First-principles data

Sr3PtBi2 (Pnma) by r²SCAN+rVV10 -> total spin moment 0.00 μB/formula unit